According to DFT-r2SCAN, a random alloy of Y0.5Ca0.5Ge [Cmcm] has a mixing enthalpy ΔH<sub>mix</sub> of 31.6 meV/atom, an enthalpic interaction parameter of 0.253 eV per shared site, a density ρ of 4.84 g cm⁻³ and a deviation from Vegard's law, (V − V<sub>Vegard</sub>)/V<sub>Vegard</sub> of -0.6 %. According to r²SCAN+rVV10, the Ba<sub>4</sub>LaO<sub>5</sub>(0 0 1) surface [I4] has a surface energy of 0.57 J m⁻².